Calculated properties

We ran DFT (r2SCAN) on tetragonal PdAuZnAl (No. 99) and found that its interband imaginary permittivity ε″ at 0.5 eV is 62, its interband imaginary permittivity ε″ at 0.75 eV is 24, its interband imaginary permittivity ε″ at 1 eV is 8.3, its interband imaginary permittivity ε″ at 1.25 eV is 4.9, its interband imaginary permittivity ε″ at 1.5 eV is 3.6 and its interband imaginary permittivity ε″ at 2 eV is 4.2.

When monoclinic Ni3V(PO4)4 (No. 6) is calculated with hybrid DFT (HSE06), the theoretical smallest direct gap is 0.30 eV.